{"compound": "tetragonal LiErF4", "space_group": "I41/a", "method": "r2SCAN meta-GGA", "volume of the conventional unit cell (Z = 4) [Å³]": 276.7}